First-principles data

[MS-PBEl] Al4NP2Sb (space group #156): unit cell volume (8 atoms) = 159.9 Å³
[r²SCAN+SOC] ordered In0.75Ga0.25Sb (space group #115): unit-cell volume (8 atoms) = 268.7 Å³
[PET-OMat-S (machine-learned potential)] InGaSbBi (space group #160): conventional cell volume (hexagonal axes) = 1688 Å³, number of atoms in the cell = 48
[r²SCAN] HfPd4Au4 (space group #139): unit cell volume = 296.6 Å³, number of atoms in the cell = 18
[PET-OMat-S (machine-learned potential)] LuAgTe2 (space group #164): unit-cell volume = 112.9 Å³, number of formula units Z = 1, volume per atom = 28.21 Å³
[r²SCAN] TiGeO4 (space group #82): unit-cell volume (12 atoms) = 246.0 Å³
[GGA-PBE] GeSi4 (space group #166): conventional cell volume (hexagonal axes) = 631.1 Å³, number of formula units Z = 6
[r²SCAN] AgTlSnF6 (space group #149): cell volume (9 atoms) = 172.7 Å³, volume per atom = 19.19 Å³
[LDA] LiTiPtTl (space group #216): conventional cell volume = 248.6 Å³, number of formula units Z = 4
[r²SCAN] Mg3Ga2Se6 (space group R3): cell volume (hexagonal axes, 33 atoms) = 875.8 Å³
[r²SCAN] ScTaO4 (space group C2/m): volume of the conventional unit cell (24 atoms) = 328.0 Å³
[SevenNet-0 (machine-learned potential)] Li2AgPSeS3 (space group #8): volume of the conventional unit cell = 343.4 Å³, number of formula units Z = 2
[MACE-MPA-0 (machine-learned potential)] B2NSb (space group R3m) (remark: doubtful: it relaxed to a cell whose proportions differ from the given one's by over 8%): unit cell volume (hexagonal axes) = 134.5 Å³, number of atoms in the cell = 12
[HSE06+D3] Y2Te3 (space group #166): unit cell volume (hexagonal axes) = 483.3 Å³, number of formula units Z = 3
[r²SCAN] Y4N2SeS2 (space group #12): conventional cell volume = 393.8 Å³, number of formula units Z = 2
[r²SCAN+rVV10] ZnSiP2 (space group #156): unit cell volume = 75.81 Å³, number of formula units Z = 1, volume per atom = 18.95 Å³
[r²SCAN] KLi3Ti2F12 (space group R-3c): conventional cell volume (hexagonal axes) = 1673 Å³, number of formula units Z = 6
[r²SCAN+rVV10] Zn2GaPS2 (space group #44): unit cell volume = 236.2 Å³, number of formula units Z = 2
[HSE] Tl2ZnSiSe4 (space group I-42m): volume of the unit cell = 426.1 Å³, number of atoms in the cell = 16
[r²SCAN+D3(BJ)] N2S3O2 (space group C2/c): unit cell volume = 473.0 Å³, number of formula units Z = 4
[SevenNet-0 (machine-learned potential)] ordered Hf0.5Zr0.5O2 (space group #59): unit cell volume = 138.1 Å³, number of atoms in the cell = 12, volume per atom = 11.51 Å³
[HSE] GaB3Sb4 (space group #25): conventional cell volume = 162.1 Å³, number of atoms in the cell = 8, volume per atom = 20.26 Å³
[GGA-PBE] KLaF4 (space group #141): unit cell volume = 421.9 Å³, number of formula units Z = 4, volume per atom = 17.58 Å³
[r²SCAN] ScNb4C4 (space group #12): unit-cell volume = 225.7 Å³, number of formula units Z = 2